First-principles data

Crystal; Space group; Method; Result
Sm2O2(CN2); P-3m1; DFT (r2SCAN); "electron density of states mass 0.88 m_e; effective density of conduction states at 300 K 2.1e+19 per cm³; distance to the next conduction band 1.10 eV; hole mass 3.0 m_e; hole density of states mass 7.3 m_e; effective density of valence states at 300 K 4.9e+20 per cm³"
Tl2PbCl2F2; I4/mmm; r2SCAN+rVV10; "electron density of states mass 3.0 m_e; effective density of conduction states at 300 K 1.3e+20 per cm³; distance to the next conduction band 0.14 eV; hole mass 0.59 m_e; hole density of states mass 1.5 m_e; effective density of valence states at 300 K 4.5e+19 per cm³"
Li2Ba2PuO6; R-3m; DFT (r2SCAN); "electron density of states mass 23 m_e; effective density of conduction states at 300 K 2.8e+21 per cm³; distance to the next conduction band of its spin 0.00 eV; hole mass 4.0 m_e; hole density of states mass 4.3 m_e; effective density of valence states at 300 K 2.3e+20 per cm³"
LiAuGa2Te4; I-4; r2SCAN+rVV10; "electron density of states mass 0.12 m_e; effective density of conduction states at 300 K 1e+18 per cm³; distance to the next conduction band 1.06 eV; hole mass 0.56 m_e; hole density of states mass 0.89 m_e; effective density of valence states at 300 K 2.1e+19 per cm³"
LiSrIrH6; F-43m; DFT (r2SCAN); "electron density of states mass 1.1 m_e; effective density of conduction states at 300 K 2.9e+19 per cm³; distance to the next conduction band 3.03 eV; hole mass 18 m_e; hole density of states mass 47 m_e; effective density of valence states at 300 K 8.2e+21 per cm³"
C3H5NO3; P2_1/c; r2SCAN+rVV10; "electron density of states mass 4.2 m_e; effective density of conduction states at 300 K 2.2e+20 per cm³; distance to the next conduction band 0.03 eV; hole mass 4.7 m_e; hole density of states mass 7.0 m_e; effective density of valence states at 300 K 4.6e+20 per cm³"
Li3Zr4F19; P-1; DFT (r2SCAN); "electron density of states mass 13 m_e; effective density of conduction states at 300 K 1.2e+21 per cm³; distance to the next conduction band 0.04 eV; hole mass 5.8 m_e; hole density of states mass 11 m_e; effective density of valence states at 300 K 8.7e+20 per cm³"
BaAlUO5; C2/c; r2SCAN+U; "electron density of states mass 11 m_e; effective density of conduction states at 300 K 9.1e+20 per cm³; distance to the next conduction band of its spin 0.07 eV; hole density of states mass 38 m_e; effective density of valence states at 300 K 5.9e+21 per cm³; distance to the next valence band of its spin 1.21 eV"
Pu(BF4)3; P6_3/m; DFT (r2SCAN); "electron density of states mass 29 m_e; effective density of conduction states at 300 K 3.8e+21 per cm³; distance to the next conduction band of its spin 0.00 eV; distance to the conduction bottom of the other spin 1.68 eV; hole density of states mass 27 m_e; effective density of valence states at 300 K 3.4e+21 per cm³"
ZrTiCo2Sb2; Pm; DFT (r2SCAN); "electron density of states mass 3.9 m_e; effective density of conduction states at 300 K 1.9e+20 per cm³; distance to the next conduction band 0.00 eV; hole mass 1.5 m_e; hole density of states mass 2.9 m_e; effective density of valence states at 300 K 1.2e+20 per cm³"
Pb(SeH)Br; C2/m; r2SCAN+rVV10; "electron density of states mass 0.99 m_e; effective density of conduction states at 300 K 2.5e+19 per cm³; distance to the next conduction band 0.88 eV; hole mass 0.95 m_e; hole density of states mass 1.9 m_e; effective density of valence states at 300 K 6.3e+19 per cm³"
elpasolite Cs2NaTbF6; -; DFT (r2SCAN); "electron density of states mass 0.46 m_e; effective density of conduction states at 300 K 7.8e+18 per cm³; distance to the next conduction band 0.92 eV; hole mass 12 m_e; hole density of states mass 34 m_e; effective density of valence states at 300 K 4.9e+21 per cm³"
lithium hexafluorostannate; P4_2/mnm; DFT (r2SCAN); "electron density of states mass 0.80 m_e; effective density of conduction states at 300 K 1.8e+19 per cm³; distance to the next conduction band 0.86 eV; hole mass 3.8 m_e; hole density of states mass 3.4 m_e; effective density of valence states at 300 K 1.6e+20 per cm³"
CaTmCuSe3; Cmcm; DFT (r2SCAN); "electron density of states mass 0.84 m_e; effective density of conduction states at 300 K 1.9e+19 per cm³; distance to the next conduction band 0.35 eV; hole mass 0.91 m_e; hole density of states mass 1.2 m_e; effective density of valence states at 300 K 3.5e+19 per cm³"
KCu(CO3)F; Pmc2_1; DFT (r2SCAN); "electron density of states mass 9.5 m_e; effective density of conduction states at 300 K 7.3e+20 per cm³; distance to the next conduction band of its spin 0.00 eV; hole mass 2.0 m_e; hole density of states mass 2.1 m_e; effective density of valence states at 300 K 7.7e+19 per cm³"
C10H10Cl2N2O8; P2_1/c; r2SCAN+rVV10; "electron density of states mass 4.2 m_e; effective density of conduction states at 300 K 2.2e+20 per cm³; distance to the next conduction band 0.00 eV; hole mass 8.5 m_e; hole density of states mass 13 m_e; effective density of valence states at 300 K 1.2e+21 per cm³"